Simulation summary

ordered AlP<sub>0.4</sub>As<sub>0.6</sub> in Cm, #8 by PET-MAD-S 1.6 (machine-learned potential) → unit cell volume 438.6 Å³, number of atoms in the cell 20
ordered K<sub>2.5</sub>Na<sub>0.5</sub>OCl in Amm2, #38 by r2SCAN+rVV10 → volume of the unit cell (20 atoms) 488.8 Å³
AgAu<sub>2</sub> in Cmmm, #65 by SevenNet-l3i5 (machine-learned potential) → unit cell volume (Z = 2) 111.1 Å³
Ra2YUO6 in I4/m by r2SCAN+U → unit cell volume 341.4 Å³, number of formula units Z 2
Mg2Hg3S5 in I-4m2 by PET-OMAD-S (machine-learned potential) → volume of the unit cell 482.0 Å³, number of formula units Z 2
CaCu3O4 in P2/m by r2SCAN+U → unit cell volume 88.48 Å³, number of formula units Z 1, volume per atom 11.06 Å³
Cs<sub>2</sub>SiH<sub>2</sub>Br<sub>4</sub> in P4<sub>2</sub>/mnm, #136 by r2SCAN+rVV10 → volume of the unit cell 567.9 Å³, number of atoms in the cell 18, volume per atom 31.55 Å³
ordered LuTa<sub>0.5</sub>Nb<sub>0.5</sub>O<sub>4</sub> in P2, #3 by DFT-PBE → unit cell volume (12 atoms) 149.8 Å³
Mg5Cu2O7 in I4/mmm by SevenNet-0 (machine-learned potential) → cell volume (28 atoms) 269.8 Å³
Ta<sub>2</sub>Sn in I4/mmm, #139 by vdW-DF3-opt2 → volume of the unit cell (Z = 2) 113.4 Å³
kesterite-type Cu<sub>2</sub>ZnGeSe<sub>4</sub> by DFT-r2SCAN → unit cell volume 348.3 Å³, number of atoms in the cell 16, volume per atom 21.77 Å³
Zr<sub>3</sub>O<sub>3</sub>N<sub>2</sub> in Cmcm, #63 by DFT-r2SCAN → cell volume V 458.6 Å³, number of atoms in the cell 32
ZnIn<sub>2</sub>SeS<sub>3</sub> in Cm, #8 by PET-OMat-S (machine-learned potential) → unit cell volume (14 atoms) 359.1 Å³
RbLiHgF<sub>6</sub> in P312, #149 by DFT-PBEsol → volume of the conventional unit cell 155.8 Å³, number of formula units Z 1
Zr<sub>3</sub>Al<sub>2</sub> in P4<sub>2</sub>/mnm, #136 by DFT-r2SCAN → conventional cell volume 409.4 Å³, number of atoms in the cell 20
Ca<sub>2</sub>SeF<sub>2</sub> in I4/mmm, #139 by DFT-PBEsol → unit cell volume 171.8 Å³, number of atoms in the cell 10, volume per atom 17.18 Å³
SrLaAuPb in F-43m, #216 by r2SCAN+rVV10 → unit cell volume (16 atoms) 476.6 Å³
Li<sub>2</sub>TeS<sub>4</sub> in I-42m, #121 by r2SCAN+rVV10 (remark: doubtful: two programs disagree under rev-vdW-DF2) → cell volume (14 atoms) 334.2 Å³
LiAlS<sub>2</sub> in Pna2<sub>1</sub>, #33 by DFT-r2SCAN → cell volume V (Z = 4) 317.9 Å³
SrMgCdH<sub>6</sub> in P312, #149 by PET-OMat-S+D3(BJ) (machine-learned potential) → cell volume 118.9 Å³, number of formula units Z 1
Al<sub>4</sub>GaAsSb<sub>4</sub> in Cm, #8 by LAK → cell volume V 585.7 Å³, number of formula units Z 2
rock-salt GaP in Fm-3m, #225 by BEEF-vdW → volume of the unit cell 138.1 Å³, number of formula units Z 4
CaO in P4<sub>2</sub>/mnm, #136 by SevenNet-0 (machine-learned potential) → volume of the unit cell (8 atoms) 150.8 Å³
Zn<sub>3</sub>S<sub>2</sub>Se in Cc, #9 by DFT (LDA) → volume of the unit cell 470.9 Å³, number of formula units Z 4, volume per atom 19.62 Å³